DFT results

At the PBEsol+DMFT level, Al2 Ni1 Pt3 Y2 [#156] shows a Sommerfeld coefficient γ of 11.368 mJ/(mol K²). According to PBEsol+DMFT, Cu3 F8 Te1 [#21] has a Sommerfeld coefficient γ of 45.34 mJ/(mol K²).